According to r²SCAN+rVV10, C13H12ClN3O3 (Cc) has a unit cell volume of 1224 Å³ and a number of formula units Z of 4. According to rigid-ion Morse (force field), ilmenite-type ZnTiO3 has a unit cell volume (hexagonal axes) of 310.7 Å³ and a number of atoms in the cell of 30. At the HSE06+D3(BJ) level, Zr3SeS2H3Cl3 (Cm) shows a unit cell volume (24 atoms) of 393.6 Å³ and a volume per atom of 16.40 Å³. According to DFT (r2SCAN), Ti7Zn (I4/mmm) has a unit cell volume of 269.1 Å³ and a number of atoms in the cell of 16. At the RPBE level, orthorhombic Sb2Se3 (Pnma) (remark: it relaxed far from the starting structure) shows a unit cell volume of 790.2 Å³ and a number of atoms in the cell of 20. At the DFT (r2SCAN) level, BeAl2SiN4 (Pmn21) shows a unit cell volume of 150.1 Å³ and a number of atoms in the cell of 16. According to DFT-PBE, GaAl3N4 (Pm) has a unit cell volume of 87.30 Å³, a number of formula units Z of 1 and a volume per atom of 10.91 Å³. At the DFT-PBEsol level, Nb2AuC (R3m) shows a unit cell volume (hexagonal axes, 12 atoms) of 175.3 Å³ and a volume per atom of 14.61 Å³. According to DFT-PBEsol, PtCu (Pm-3m) has a unit cell volume (Z = 1) of 26.26 Å³. At the optB88-vdW level, Zr2Ta (P3m1) shows a unit cell volume (Z = 4) of 252.6 Å³. According to B3LYP, CsDyZnTe3 (Cmcm) has a unit cell volume of 951.6 Å³, a number of atoms in the cell of 24 and a volume per atom of 39.65 Å³. At the PET-OMAD-S (machine-learned potential) level, Zr4ZnGa (I422) (remark: doubtful: it relaxed to a cell whose proportions differ from the given one's by over 8%) shows a unit cell volume (12 atoms) of 233.6 Å³. At the vdW-DF-C09 level, BiNbTe4 (P21/m) shows a unit cell volume of 353.5 Å³ and a number of atoms in the cell of 12. According to SevenNet-l3i5 (machine-learned potential), Cs2AgAuO2 (Fmmm) has a unit cell volume of 1374 Å³ and a number of atoms in the cell of 48. At the PET-OMat-S (machine-learned potential) level, Au2AgCo2Zn2 (C2/m) shows a unit cell volume of 207.2 Å³ and a number of formula units Z of 2. At the hybrid DFT (HSE06) level, Hg2Mg2S3Se (Pmm2) shows a unit cell volume of 200.7 Å³, a number of formula units Z of 1 and a volume per atom of 25.09 Å³. At the r²SCAN+rVV10 level, CePO (Cmce) shows a unit cell volume (24 atoms) of 416.6 Å³. According to EAM (force field), CoCuAl (Imma) has a unit cell volume of 164.9 Å³ and a number of formula units Z of 4. According to MACE-MPA-0 (machine-learned potential), Ga4AlP4As (I-4m2) has a unit cell volume of 427.4 Å³, a number of atoms in the cell of 20 and a volume per atom of 21.37 Å³. At the LAK level, LiMg8Ag7Sb8 (I-4m2) shows a unit cell volume (48 atoms) of 1139 Å³. According to PET-OMat-S (machine-learned potential), Zr6GeBi2 (P-62m) has a unit cell volume (Z = 1) of 206.0 Å³. According to r²SCAN+rVV10, Na5Co2Al3O10 (C2/m) has a unit cell volume (40 atoms) of 370.4 Å³. According to B3LYP, Na2ZnGe2Se6 (I4/mcm) has a unit cell volume (Z = 4) of 1280 Å³. At the DFT (r2SCAN) level, La2C2N4ClF (Pm) shows a unit cell volume (Z = 1) of 153.2 Å³ and a volume per atom of 15.32 Å³.